| compound | space group | functional | wavelength of the reflectance dip [nm] | R_min at the reflectivity dip [%] |
|---|---|---|---|---|
| CrMn2FeN | P4/mmm | r2SCAN | 670 | 45 |
| cubic ScNbRuRh | F-43m | r2SCAN | 480 | 48 |